Compound; Symmetry; Method; Average N Bader charge [e]; Average H Bader charge [e]; Average Cu Bader charge [e]; Average V Bader charge [e]; Average C Bader charge [e]; Average O Bader charge [e]
C₂H₁₄CuF₈N₂O₄V₂; #2; r2SCAN+U+rVV10; -1.15; 0.43; 1.38; 2.25; 0.30; -1.06